First-principles data

* RbTl$_{2}$(CO$_{3}$)$_{2}$ (P$\bar{1}$): r2SCAN+rVV10 unit cell volume (11 atoms) 176.9 Å³, volume per atom 16.08 Å³
* Ti4ZnInN2 (P-6m2): GGA-PBEsol unit cell volume (Z = 1) 107.1 Å³
* PtRu$_{3}$SiGe$_{3}$ (Pm): SevenNet-l3i5 (machine-learned potential) unit cell volume 120.8 Å³, number of atoms in the cell 8, volume per atom 15.10 Å³
* Zn$_{2}$InCrS$_{5}$ (Pc): r2SCAN+rVV10 unit cell volume (36 atoms) 744.8 Å³, volume per atom 20.69 Å³